Formula & Space group & System & Theory & Remark & Result \\
\hline
P-4m2 CdZnTe2 (100) [zincblende (110)] on a P6/mmm Li3N (10-10) substrate & - & - & r2SCAN+rVV10 & - & work of separation W_sep 0.69 J/m^2; shortest nearest-neighbor distance across the interface 2.19 Å; dipole potential step across the interface 1.42 eV \\
PdNi2In & P4/mmm & - & hybrid DFT (HSE06) & doubtful: it relaxed to a cell whose proportions differ from the given one's by over 8% & theoretical bandgap 0.00 eV \\
orthorhombic KNaGa2BiSb7 & #31 & (013) face & r2SCAN+rVV10 & may be polar & surface energy per unit area 0.56 J/m^2 \\
Gd2S3-type scandium sesquioxide & #62 & - & r2SCAN + spin-orbit coupling & - & spin splitting of the valence band 0.00 meV; coefficient α of the SOC-induced valence-band spin splitting 0.00 eV Å; spin splitting ΔCB 0.00 meV; conduction-band spin-splitting coefficient α 0.00 eV Å \\
tetragonal La2ZrPt4Ga3 & #115 & - & DFT (r2SCAN) & - & density of states at the Fermi energy 0.70 per eV per atom \\
monoclinic Sc3ZrCo & #12 & - & DFT (r2SCAN) & - & principal component of the electric field gradient at the zirconium site 2.50 ×10²¹ V/m²; quadrupole asymmetry parameter for zirconium 0.42; magnitude of e²qQ/h at the Zr site 10.6 MHz; highest nuclear quadrupole resonance frequency of zirconium 3.08 MHz; principal component of the electric field gradient at the cobalt site -1.20 ×10²¹ V/m²; quadrupole asymmetry parameter for cobalt 0.60 \\
rhombohedral VSb3Se8 & #166 & - & r2SCAN+rVV10 & - & N(EF) with SOC 0.20 per eV per atom \\
BaIrAs2 & R-3m & - & SevenNet-0 (machine-learned potential) & doubtful: it relaxed to a cell whose proportions differ from the given one's by over 8% & min. optical phonon freq. at Γ (imag. as negative) 50.84 1/cm \\
triclinic Rh(SO4)F & #2 & - & DFT (r2SCAN) & - & average phonon frequency of the Rh atoms 249 1/cm; average phonon frequency of the S atoms 674 1/cm; average phonon frequency of the O atoms 536 1/cm; average phonon frequency of the F atoms 363 1/cm \\
orthorhombic BaTeS3 & #62 & - & r2SCAN+rVV10 & - & formation energy relative to the convex hull 0.0 meV atom⁻¹; cohesive energy (E_coh) 3.88 eV atom⁻¹; calculated density 4.25 g/cm^3; DFT+SOC formation energy -1.083 eV atom⁻¹ \\
LaAuOSe & P4bm & - & r2SCAN shifted to the HSE06 gap & - & zero-frequency electronic refractive index 2.79; electronic part of the relative permittivity (εel) 7.77; refractive index at 589 nm 3.18; long-wavelength refractive-index anisotropy 0.008; optical birefringence at 589 nm 0.108; threshold energy for direct absorption of 1 per micrometer 2.10 eV \\
BiInS2 & C2/c & - & r2SCAN+rVV10 & - & R(450 nm) 30 %; R(550 nm) 30 %; R(633 nm) 36 %; R(650 nm) 38 % \\